Task: estimate the DFT (r2SCAN) result for BaSrGa4 in No. 191.
Answer: visible light transmittance of a 10 nm film 53 %, width of the hyperbolic region 0.00 eV and mean ε2 over 800–2500 nm (interband only, no Drude term) 20

Task: estimate the r2SCAN+rVV10 result for AgTe2Se in No. 139.
Answer: visible light transmittance of a 10 nm film 48 %, width of the hyperbolic region 0.00 eV and mean ε2 over 800–2500 nm (interband only, no Drude term) 48